- InAu<sub>3</sub>Ca<sub>3</sub> in C2/m: DFT-r2SCAN Ca-3d N(E<sub>F</sub>) per eV per Ca atom 0.41, Au-5d N(E<sub>F</sub>) per eV per Au atom 0.058, In-5s N(E<sub>F</sub>) per eV per In atom 0.073, In-5p N(E<sub>F</sub>) per eV per In atom 0.79
- TmCo₁₂B₆ in R-3m: DFT-r2SCAN Tm-5d N(E<sub>F</sub>) per eV per Tm atom 0.25, Co-3d N(E<sub>F</sub>) per eV per Co atom 0.78, B-2p N(E<sub>F</sub>) per eV per B atom 0.16
- Mg2NiAu8 in Immm: DFT-r2SCAN Ni-3d N(E<sub>F</sub>) per eV per Ni atom 1.16, Au-5d N(E<sub>F</sub>) per eV per Au atom 0.075
- Ag<sub>12</sub>Sr in I4/mmm: DFT-r2SCAN Sr-4d N(E<sub>F</sub>) per eV per Sr atom 0.49, Ag-4d N(E<sub>F</sub>) per eV per Ag atom 0.039
- Ga<sub>2</sub>Rh<sub>7</sub>Ca<sub>3</sub> in R-3m: DFT-r2SCAN Ca-3d N(E<sub>F</sub>) per eV per Ca atom 0.087, Rh-4d N(E<sub>F</sub>) per eV per Rh atom 0.51, Ga-4s N(E<sub>F</sub>) per eV per Ga atom 0.028, Ga-4p N(E<sub>F</sub>) per eV per Ga atom 0.13
- Zr8Fe2Ni in C2/m: DFT-r2SCAN Zr-4d N(E<sub>F</sub>) per eV per Zr atom 0.85, Fe-3d N(E<sub>F</sub>) per eV per Fe atom 0.55, Ni-3d N(E<sub>F</sub>) per eV per Ni atom 0.60
- NiLuB<sub>4</sub> in Pbam: DFT-r2SCAN Lu-5d N(E<sub>F</sub>) per eV per Lu atom 0.29, Lu-4f N(E<sub>F</sub>) per eV per Lu atom 0.008, Ni-3d N(E<sub>F</sub>) per eV per Ni atom 0.71, B-2p N(E<sub>F</sub>) per eV per B atom 0.16
- Al<sub>3</sub>V<sub>12</sub>Ge in Pmmm: DFT-r2SCAN V-3d N(E<sub>F</sub>) per eV per V atom 1.21, Al-3p N(E<sub>F</sub>) per eV per Al atom 0.29, Ge-4s N(E<sub>F</sub>) per eV per Ge atom 0.016, Ge-4p N(E<sub>F</sub>) per eV per Ge atom 0.15
- Pd<sub>13</sub>Sb<sub>2</sub> in P-1: DFT-r2SCAN Pd-4d N(E<sub>F</sub>) per eV per Pd atom 0.54, Sb-5s N(E<sub>F</sub>) per eV per Sb atom 0.12, Sb-5p N(E<sub>F</sub>) per eV per Sb atom 0.29
- Al<sub>3</sub>Au<sub>2</sub>Mg<sub>2</sub> in C2/m: DFT-r2SCAN Au-5d N(E<sub>F</sub>) per eV per Au atom 0.075, Al-3p N(E<sub>F</sub>) per eV per Al atom 0.36
- YSc3Fe8 in R3m: DFT-r2SCAN Y-4d N(E<sub>F</sub>) per eV per Y atom 0.56, Sc-3d N(E<sub>F</sub>) per eV per Sc atom 0.78, Fe-3d N(E<sub>F</sub>) per eV per Fe atom 0.65
- Ti3Pt2In3 in P-62m: DFT-r2SCAN Ti-3d N(E<sub>F</sub>) per eV per Ti atom 0.53, Pt-5d N(E<sub>F</sub>) per eV per Pt atom 0.26, In-5s N(E<sub>F</sub>) per eV per In atom 0.030, In-5p N(E<sub>F</sub>) per eV per In atom 0.091
- AuAg<sub>3</sub>Pd<sub>2</sub> in Cmmm: DFT-r2SCAN Pd-4d N(E<sub>F</sub>) per eV per Pd atom 0.28, Ag-4d N(E<sub>F</sub>) per eV per Ag atom 0.068, Au-5d N(E<sub>F</sub>) per eV per Au atom 0.056
- SnGaInCa in Pmmm: DFT-r2SCAN Ca-3d N(E<sub>F</sub>) per eV per Ca atom 0.31, In-5s N(E<sub>F</sub>) per eV per In atom 0.095, In-5p N(E<sub>F</sub>) per eV per In atom 0.27, Ga-4s N(E<sub>F</sub>) per eV per Ga atom 0.12, Ga-4p N(E<sub>F</sub>) per eV per Ga atom 0.29, Sn-5s N(E<sub>F</sub>) per eV per Sn atom 0.058
- AuPd<sub>3</sub>Ca<sub>2</sub>Sb<sub>4</sub> in P-4m2: DFT-r2SCAN Ca-3d N(E<sub>F</sub>) per eV per Ca atom 0.18, Pd-4d N(E<sub>F</sub>) per eV per Pd atom 0.22, Au-5d N(E<sub>F</sub>) per eV per Au atom 0.11, Sb-5s N(E<sub>F</sub>) per eV per Sb atom 0.040, Sb-5p N(E<sub>F</sub>) per eV per Sb atom 0.39
- Al<sub>3</sub>FeMn<sub>2</sub> in P4/mmm: DFT-r2SCAN Mn-3d N(E<sub>F</sub>) per eV per Mn atom 0.65, Fe-3d N(E<sub>F</sub>) per eV per Fe atom 0.79, Al-3p N(E<sub>F</sub>) per eV per Al atom 0.17
- Ce₂PdSi₃ in P6/mmm: DFT-r2SCAN Ce-5d N(E<sub>F</sub>) per eV per Ce atom 0.49, Ce-4f N(E<sub>F</sub>) per eV per Ce atom 1.19, Pd-4d N(E<sub>F</sub>) per eV per Pd atom 0.11, Si-3p N(E<sub>F</sub>) per eV per Si atom 0.098
- NpSc<sub>5</sub>N<sub>6</sub> in C2/m: DFT-r2SCAN Sc-3d N(E<sub>F</sub>) per eV per Sc atom 0.25, Np-6d N(E<sub>F</sub>) per eV per Np atom 0.16, Np-5f N(E<sub>F</sub>) per eV per Np atom 0.51, N-2p N(E<sub>F</sub>) per eV per N atom 0.031
- CuAlOSe in P4/nmm: DFT-r2SCAN Cu-3d N(E<sub>F</sub>) per eV per Cu atom 0.17, Al-3p N(E<sub>F</sub>) per eV per Al atom 0.12, O-2p N(E<sub>F</sub>) per eV per O atom 0.010, Se-4p N(E<sub>F</sub>) per eV per Se atom 0.48
- Zn<sub>2</sub>Ag<sub>5</sub>Ca<sub>5</sub> in C2/m: DFT-r2SCAN Ca-3d N(E<sub>F</sub>) per eV per Ca atom 0.51, Ag-4d N(E<sub>F</sub>) per eV per Ag atom 0.029, Zn-3d N(E<sub>F</sub>) per eV per Zn atom 0.005
- PdIrRh<sub>6</sub> in P4/mmm: DFT-r2SCAN Rh-4d N(E<sub>F</sub>) per eV per Rh atom 1.14, Ir-5d N(E<sub>F</sub>) per eV per Ir atom 0.90, Pd-4d N(E<sub>F</sub>) per eV per Pd atom 0.77
- Zn<sub>9</sub>Ni<sub>2</sub>Zr<sub>3</sub> in Immm: DFT-r2SCAN Zr-4d N(E<sub>F</sub>) per eV per Zr atom 1.24, Ni-3d N(E<sub>F</sub>) per eV per Ni atom 0.55, Zn-3d N(E<sub>F</sub>) per eV per Zn atom 0.014
- AgAc<sub>4</sub>O<sub>7</sub> in C2/m: DFT-r2SCAN Ag-4d N(E<sub>F</sub>) per eV per Ag atom 0.21, Ac-6d N(E<sub>F</sub>) per eV per Ac atom 0.004, Ac-5f N(E<sub>F</sub>) per eV per Ac atom 0.002, O-2p N(E<sub>F</sub>) per eV per O atom 0.051
- InY<sub>2</sub>Ge in P2<sub>1</sub>/m: DFT-r2SCAN Y-4d N(E<sub>F</sub>) per eV per Y atom 0.96, In-5s N(E<sub>F</sub>) per eV per In atom 0.010, In-5p N(E<sub>F</sub>) per eV per In atom 0.32, Ge-4s N(E<sub>F</sub>) per eV per Ge atom 0.010, Ge-4p N(E<sub>F</sub>) per eV per Ge atom 0.17
- GaYSi in Imma: DFT-r2SCAN Y-4d N(E<sub>F</sub>) per eV per Y atom 0.27, Ga-4s N(E<sub>F</sub>) per eV per Ga atom 0.008, Ga-4p N(E<sub>F</sub>) per eV per Ga atom 0.076, Si-3p N(E<sub>F</sub>) per eV per Si atom 0.098
- InZn<sub>5</sub> in C2/m: DFT-r2SCAN Zn-3d N(E<sub>F</sub>) per eV per Zn atom 0.007, In-5s N(E<sub>F</sub>) per eV per In atom 0.080, In-5p N(E<sub>F</sub>) per eV per In atom 0.34
- VCrNiIr in Pmmm: DFT-r2SCAN V-3d N(E<sub>F</sub>) per eV per V atom 1.00, Cr-3d N(E<sub>F</sub>) per eV per Cr atom 0.89, Ni-3d N(E<sub>F</sub>) per eV per Ni atom 0.40, Ir-5d N(E<sub>F</sub>) per eV per Ir atom 0.48
- Ni<sub>13</sub>Y<sub>4</sub>C<sub>4</sub> in Cmmm: DFT-r2SCAN Y-4d N(E<sub>F</sub>) per eV per Y atom 0.27, Ni-3d N(E<sub>F</sub>) per eV per Ni atom 0.47, C-2p N(E<sub>F</sub>) per eV per C atom 0.20
- RhMg<sub>2</sub>Ge in R3m: DFT-r2SCAN Rh-4d N(E<sub>F</sub>) per eV per Rh atom 0.38, Ge-4s N(E<sub>F</sub>) per eV per Ge atom 0.036, Ge-4p N(E<sub>F</sub>) per eV per Ge atom 0.41
- La<sub>6</sub>CN<sub>2</sub>F<sub>3</sub> in C2/m: DFT-r2SCAN La-5d N(E<sub>F</sub>) per eV per La atom 0.56, La-4f N(E<sub>F</sub>) per eV per La atom 0.10, C-2p N(E<sub>F</sub>) per eV per C atom 0.054, N-2p N(E<sub>F</sub>) per eV per N atom 0.030, F-2p N(E<sub>F</sub>) per eV per F atom 0.025
- NiMnAs in P-62m: DFT-r2SCAN Mn-3d N(E<sub>F</sub>) per eV per Mn atom 0.31, Ni-3d N(E<sub>F</sub>) per eV per Ni atom 0.45, As-4s N(E<sub>F</sub>) per eV per As atom 0.024, As-4p N(E<sub>F</sub>) per eV per As atom 0.23
- TlTh<sub>2</sub> in I4/mcm: DFT-r2SCAN Th-6d N(E<sub>F</sub>) per eV per Th atom 0.72, Th-5f N(E<sub>F</sub>) per eV per Th atom 0.18, Tl-6s N(E<sub>F</sub>) per eV per Tl atom 0.036, Tl-6p N(E<sub>F</sub>) per eV per Tl atom 0.44